First-principles data

With r²SCAN, we obtain for NiBe (Pm-3m) a formation energy of -0.46 eV/atom.
With r²SCAN, we obtain for the Au3Cu/SiGe(001) interface an interface energy E_int of 0.43 J m-2.
With r²SCAN+rVV10, we obtain for BaLaAuSeS2 (Cmcm, no. 63) a formation energy of -1.85 eV/atom.
Calculations on NiMnTi2O6 (R3, no. 146) with HSE06 yield a magnitude of the largest Mn magnetic moment within atomic spheres of 4.16 Bohr magnetons and a magnitude of the largest Ni magnetic moment within atomic spheres of 1.72 Bohr magnetons.
Calculations on GdYO3 (Pnma) with r²SCAN yield a m*h,a of 1.8 mₑ, a hole mass parallel to the c-axis of 2.1 mₑ and a hole effective mass along the b axis of 2.8 mₑ.
With r²SCAN, we obtain for the Be/AlN(000-1) interface an interface energy E_int of 1.79 J m-2.
Calculations on cubic V3Sn(100) on top of ferroelectric orthorhombic ZrO2(100) with r²SCAN+rVV10 (remark: this method failed a lab check: work of separation) yield a work of separation per unit area of 2.49 J m-2.
With r²SCAN, we obtain for Hf2TiFe2Pd2As4 (Pm, no. 6) a Bader volume averaged over Hf sites of 13.6 Å3, a Bader volume averaged over Ti sites of 10.7 Å3, a Bader volume averaged over Fe sites of 12.5 Å3, a Bader volume averaged over Pd sites of 18.3 Å3 and a Bader volume averaged over As sites of 21.3 Å3.
Calculations on TmNbO4 (C2/c, no. 15) with r²SCAN yield a Pugh's ratio B/G of 2.45, a vl of 5.77 km/s, a transverse acoustic velocity of 2.97 km/s, a mean acoustic wave velocity of 3.32 km/s, a Debye temperature θD of 434 K and a theoretical minimum κL of 1.3 W/m·K.
Calculations on TaNi8Rh6 (P-1, no. 2) with r²SCAN yield a total magnetic moment per atom of 0.58 Bohr magnetons per atom.
With r²SCAN, we obtain for Pb2(CN2)Cl2 (C2/m, no. 12) a first-neighbor distance r(C–N) of 1.23 Å, a first-neighbor distance r(Pb–N) of 2.53 Å and a first-neighbor distance r(Pb–Cl) of 2.95 Å.
Calculations on electron transport in BiScS3 (R3c, no. 161) with HSE06 with spin–orbit coupling yield a highest power factor normalised by the relaxation time at 300 K of 5.3 ×10¹⁰ W/(m K² s), a highest power factor normalised by the relaxation time at 600 K of 13 ×10¹⁰ W/(m K² s) and a highest power factor normalised by the relaxation time at 900 K of 19 ×10¹⁰ W/(m K² s).